- a-Si₂₃.₅Al₇.₆Ti₃.₅O₆₅.₄: r2SCAN+rVV10 (remark: a learned potential made the glass) density 2.450 g/cc, Young's modulus 71.905 GPa, ⟨CN_cation⟩ 4.086, average bond length 1.673 Å, ΔE_f -3.029 eV per atom
- TiNiRuGa [F-43m]: r2SCAN density 8.67 g/cc
- amorphous Ga66In17W17 oxide: r2SCAN+rVV10 (remark: a learned potential made the glass) density 5.753 g/cc, Young's modulus 88.466 GPa, ⟨CN_cation⟩ 4.760, average bond length 1.920 Å, ΔE_f -2.015 eV per atom
- Y₃TaInAlSi₄ [Pm, monoclinic]: r2SCAN density 5.92 g/cc, E_coh per atom 5.05 eV per atom, total density of states (TDOS) at E_F 0.304 per eV per atom
- Mg₂AsH [I4̄2d, tetragonal]: r2SCAN density 2.69 g/cc, ΔE vs. competing phases 321 meV atom⁻¹, E_coh per atom 2.43 eV per atom
- Ni₂SbTe [P6̄m2, hexagonal]: r2SCAN density 8.60 g/cc, ΔE vs. competing phases 42 meV atom⁻¹, E_coh per atom 3.73 eV per atom, total density of states (TDOS) at E_F 0.59 per eV per atom
- wurtzite HgSe [P63mc]: r2SCAN+D4 density 7.94 g/cc, total density of states (TDOS) at E_F 0.006 per eV per atom [experiment: HgSe (cubic, F-43m): density 8.21 g/cm³ (298 K)]
- GaSi₃N₅ [P6̄, hexagonal]: r2SCAN density 3.76 g/cc, ΔE vs. competing phases 215 meV atom⁻¹, E_coh per atom 5.46 eV per atom
- Pb₂O₃ (lead oxide) [P2₁/c, monoclinic]: r2SCAN+rVV10 density 10.01 g/cc, ΔE vs. competing phases -5 meV atom⁻¹, E_coh per atom 4.10 eV per atom [experiment: density 10.05 g/cm³ (monoclinic)]
- Sc3O4 [P-1]: r2SCAN density 3.65 g/cc, ΔE vs. competing phases 85 meV atom⁻¹, E_coh per atom 6.94 eV per atom
- TiMoMn₄ intermetallic [F4̄3m, cubic]: r2SCAN density 7.21 g/cc, E_coh per atom 3.84 eV per atom, total density of states (TDOS) at E_F 0.77 per eV per atom
- a-AgGeSbSe (atomic ratio Ag:Ge:Sb:Se = 15:15:20:50): r2SCAN+rVV10 (remark: a learned potential made the glass) density 5.64 g/cc
- Cu₂TiO₄ (copper titanium oxide) [Imma, orthorhombic]: r2SCAN+U density 5.26 g/cc, ΔE vs. competing phases 113 meV atom⁻¹
- a-Ta₁₈.₃La₁₀.₆Hf₃.₂O₆₇.₉: r2SCAN+rVV10 (remark: a learned potential made the glass) density 7.396 g/cc, Young's modulus 81.654 GPa, ⟨CN_cation⟩ 6.238, average bond length 2.181 Å, ΔE_f -3.367 eV per atom
- a-Si₂₀.₂Mg₁₄.₄Al₄.₃O₆₁.₂: r2SCAN+rVV10 (remark: a learned potential made the glass) density 2.69 g/cc
- amorphous TaYWSi alloy (atomic ratio Ta:Y:W:Si = 53:15:6:26): r2SCAN (remark: a learned potential made the glass) density 11.19 g/cc, average coordination number Z 11.9, average bond length 2.987 Å, ΔE_f -0.167 eV per atom